Computed values

At the r²SCAN+rVV10 shifted to the HSE06 gap level, BaTeO3 [P21/c] shows a direct absorption onset at α = 1 μm⁻¹ of 5.12 eV, a calculated E_onset − Eg of 0.04 eV, a direct absorption onset at α = 10 μm⁻¹ of 5.18 eV, a direct absorption coefficient at 589 nm of 0.00 per μm and a maximum theoretical PV efficiency for a 0.5-micrometer-thick absorber (direct absorption only) of 0.0 %.
According to r²SCAN+rVV10 shifted to the HSE06 gap, Cs₂Li₂Se₄Th [C2/m] has a direct absorption onset at α = 1 μm⁻¹ of 3.25 eV, a calculated E_onset − Eg of 0.50 eV, a direct absorption onset at α = 10 μm⁻¹ of 3.89 eV, a direct absorption coefficient at 589 nm of 0.00 per μm and a maximum theoretical PV efficiency for a 0.5-micrometer-thick absorber (direct absorption only) of 2.6 %.
According to r²SCAN+U shifted to the HSE06 gap, BaC₄Mn₃O₁₂ [R32] has a direct absorption onset at α = 1 μm⁻¹ of 5.41 eV, a calculated E_onset − Eg of 0.12 eV, a direct absorption onset at α = 10 μm⁻¹ of 6.01 eV, a direct absorption coefficient at 589 nm of 0.00 per μm and a maximum theoretical PV efficiency for a 0.5-micrometer-thick absorber (direct absorption only) of 0.0 %.
According to r²SCAN+U+rVV10 shifted to the HSE06 gap, Cr(NH₃)₄(OH)Cl₂·2H₂O [P-1] has a direct absorption onset at α = 1 μm⁻¹ of 5.66 eV, a calculated E_onset − Eg of 0.08 eV, a direct absorption onset at α = 10 μm⁻¹ of 7.14 eV, a direct absorption coefficient at 589 nm of 0.00 per μm and a maximum theoretical PV efficiency for a 0.5-micrometer-thick absorber (direct absorption only) of 0.0 %.
At the r²SCAN shifted to the HSE06 gap level, F₆KNaPb [P-31c] shows a direct absorption onset at α = 1 μm⁻¹ of 6.04 eV, a calculated E_onset − Eg of 0.20 eV, a direct absorption onset at α = 10 μm⁻¹ of 6.28 eV, a direct absorption coefficient at 589 nm of 0.00 per μm and a maximum theoretical PV efficiency for a 0.5-micrometer-thick absorber (direct absorption only) of 0.0 %.
At the r²SCAN shifted to the HSE06 gap level, AsK₃O₃Se [P2₁/m] shows a direct absorption onset at α = 1 μm⁻¹ of 4.23 eV, a calculated E_onset − Eg of 0.21 eV, a direct absorption onset at α = 10 μm⁻¹ of 5.02 eV, a direct absorption coefficient at 589 nm of 0.00 per μm and a maximum theoretical PV efficiency for a 0.5-micrometer-thick absorber (direct absorption only) of 0.0 %.
At the r²SCAN+rVV10 shifted to the HSE06 gap level, LuRbS₂ [R-3m] shows a direct absorption onset at α = 1 μm⁻¹ of 4.12 eV, a calculated E_onset − Eg of 0.90 eV, a direct absorption onset at α = 10 μm⁻¹ of 4.16 eV, a direct absorption coefficient at 589 nm of 0.00 per μm and a maximum theoretical PV efficiency for a 0.5-micrometer-thick absorber (direct absorption only) of 0.0 %.
According to r²SCAN shifted to the HSE06 gap, Na₃O₆OsSr₂ [C2/m] has a direct absorption onset at α = 1 μm⁻¹ of 3.10 eV, a calculated E_onset − Eg of 0.14 eV, a direct absorption onset at α = 10 μm⁻¹ of 3.16 eV, a direct absorption coefficient at 589 nm of 0.00 per μm and a maximum theoretical PV efficiency for a 0.5-micrometer-thick absorber (direct absorption only) of 2.0 %.
According to r²SCAN shifted to the HSE06 gap+SOC, GeO₈P₂Pb [C2/c] has a direct absorption onset at α = 1 μm⁻¹ of 5.76 eV, a calculated E_onset − Eg of 0.32 eV, a direct absorption onset at α = 10 μm⁻¹ of 5.91 eV, a direct absorption coefficient at 589 nm of 0.00 per μm and a maximum theoretical PV efficiency for a 0.5-micrometer-thick absorber (direct absorption only) of 0.0 %.
At the r²SCAN shifted to the HSE06 gap level, MgGaAlO4 [P4122] shows a direct absorption onset at α = 1 μm⁻¹ of 6.19 eV, a calculated E_onset − Eg of 0.31 eV, a direct absorption onset at α = 10 μm⁻¹ of 6.60 eV, a direct absorption coefficient at 589 nm of 0.00 per μm and a maximum theoretical PV efficiency for a 0.5-micrometer-thick absorber (direct absorption only) of 0.0 %.
According to r²SCAN+U shifted to the HSE06 gap, MgMn₆O₂₀Sr₈ [P1] has a direct absorption onset at α = 1 μm⁻¹ of 2.84 eV, a calculated E_onset − Eg of 0.02 eV, a direct absorption onset at α = 10 μm⁻¹ of 3.52 eV, a direct absorption coefficient at 589 nm of 0.00 per μm and a maximum theoretical PV efficiency for a 0.5-micrometer-thick absorber (direct absorption only) of 5.2 %.
According to r²SCAN shifted to the HSE06 gap+SOC, Cl₆Cs₂TlY [P2₁/c] has a direct absorption onset at α = 1 μm⁻¹ of 4.94 eV, a calculated E_onset − Eg of 0.04 eV, a direct absorption onset at α = 10 μm⁻¹ of 5.14 eV, a direct absorption coefficient at 589 nm of 0.00 per μm and a maximum theoretical PV efficiency for a 0.5-micrometer-thick absorber (direct absorption only) of 0.0 %.
At the r²SCAN+rVV10 shifted to the HSE06 gap level, C₈H₁₄O₆ [P2₁] shows a direct absorption onset at α = 1 μm⁻¹ of 5.98 eV, a calculated E_onset − Eg of 0.15 eV, a direct absorption onset at α = 10 μm⁻¹ of 6.91 eV, a direct absorption coefficient at 589 nm of 0.00 per μm and a maximum theoretical PV efficiency for a 0.5-micrometer-thick absorber (direct absorption only) of 0.0 %.
At the r²SCAN+rVV10 shifted to the HSE06 gap level, C₄H₄ClNOS [P2₁/c] shows a direct absorption onset at α = 1 μm⁻¹ of 4.30 eV, a calculated E_onset − Eg of 0.14 eV, a direct absorption onset at α = 10 μm⁻¹ of 4.33 eV, a direct absorption coefficient at 589 nm of 0.00 per μm and a maximum theoretical PV efficiency for a 0.5-micrometer-thick absorber (direct absorption only) of 0.0 %.
At the r²SCAN shifted to the HSE06 gap level, GaOPSr [P6₃mc] shows a direct absorption onset at α = 1 μm⁻¹ of 2.93 eV, a calculated E_onset − Eg of 0.11 eV, a direct absorption onset at α = 10 μm⁻¹ of 3.05 eV, a direct absorption coefficient at 589 nm of 0.00 per μm and a maximum theoretical PV efficiency for a 0.5-micrometer-thick absorber (direct absorption only) of 5.4 %.
At the r²SCAN shifted to the HSE06 gap level, CsGdO₈W₂ [P-3m1] shows a direct absorption onset at α = 1 μm⁻¹ of 6.23 eV, a calculated E_onset − Eg of 0.11 eV, a direct absorption onset at α = 10 μm⁻¹ of 6.42 eV, a direct absorption coefficient at 589 nm of 0.00 per μm and a maximum theoretical PV efficiency for a 0.5-micrometer-thick absorber (direct absorption only) of 0.0 %.
At the r²SCAN shifted to the HSE06 gap level, Li₄O₆OsSc [C2] shows a direct absorption onset at α = 1 μm⁻¹ of 2.92 eV, a calculated E_onset − Eg of 0.12 eV, a direct absorption onset at α = 10 μm⁻¹ of 3.10 eV, a direct absorption coefficient at 589 nm of 0.00 per μm and a maximum theoretical PV efficiency for a 0.5-micrometer-thick absorber (direct absorption only) of 4.1 %.
According to r²SCAN shifted to the HSE06 gap, LiZn2InS4 [I-42m] has a direct absorption onset at α = 1 μm⁻¹ of 3.25 eV, a calculated E_onset − Eg of 0.02 eV, a direct absorption onset at α = 10 μm⁻¹ of 4.06 eV, a direct absorption coefficient at 589 nm of 0.00 per μm and a maximum theoretical PV efficiency for a 0.5-micrometer-thick absorber (direct absorption only) of 2.5 %.
At the r²SCAN shifted to the HSE06 gap level, Y3MnGaS7 [P63] shows a direct absorption onset at α = 1 μm⁻¹ of 2.94 eV, a calculated E_onset − Eg of 0.13 eV, a direct absorption onset at α = 10 μm⁻¹ of 3.65 eV, a direct absorption coefficient at 589 nm of 0.00 per μm and a maximum theoretical PV efficiency for a 0.5-micrometer-thick absorber (direct absorption only) of 5.0 %.
According to r²SCAN shifted to the HSE06 gap, Ba2Pd(PO4)2 [C2/m] has a direct absorption onset at α = 1 μm⁻¹ of 4.29 eV, a calculated E_onset − Eg of 0.69 eV, a direct absorption onset at α = 10 μm⁻¹ of 5.14 eV, a direct absorption coefficient at 589 nm of 0.00 per μm and a maximum theoretical PV efficiency for a 0.5-micrometer-thick absorber (direct absorption only) of 0.1 %.
According to r²SCAN+rVV10 shifted to the HSE06 gap, SnReO4Cl [Pmn21] has a direct absorption onset at α = 1 μm⁻¹ of 3.61 eV, a calculated E_onset − Eg of 0.00 eV, a direct absorption onset at α = 10 μm⁻¹ of 3.66 eV, a direct absorption coefficient at 589 nm of 0.00 per μm and a maximum theoretical PV efficiency for a 0.5-micrometer-thick absorber (direct absorption only) of 0.8 %.
At the r²SCAN shifted to the HSE06 gap level, K₄NpO₅ [P-1] shows a direct absorption onset at α = 1 μm⁻¹ of 4.69 eV, a calculated E_onset − Eg of 0.70 eV, a direct absorption onset at α = 10 μm⁻¹ of 4.97 eV, a direct absorption coefficient at 589 nm of 0.00 per μm and a maximum theoretical PV efficiency for a 0.5-micrometer-thick absorber (direct absorption only) of 0.0 %.
According to r²SCAN shifted to the HSE06 gap, alpha-AgI₃O₈ has a direct absorption onset at α = 1 μm⁻¹ of 3.82 eV, a calculated E_onset − Eg of 0.09 eV, a direct absorption onset at α = 10 μm⁻¹ of 4.23 eV, a direct absorption coefficient at 589 nm of 0.00 per μm and a maximum theoretical PV efficiency for a 0.5-micrometer-thick absorber (direct absorption only) of 0.2 %.
According to r²SCAN+rVV10 shifted to the HSE06 gap, C5H8N2 [P21/c] has a direct absorption onset at α = 1 μm⁻¹ of 5.78 eV, a calculated E_onset − Eg of 0.10 eV, a direct absorption onset at α = 10 μm⁻¹ of 5.95 eV, a direct absorption coefficient at 589 nm of 0.00 per μm and a maximum theoretical PV efficiency for a 0.5-micrometer-thick absorber (direct absorption only) of 0.0 %.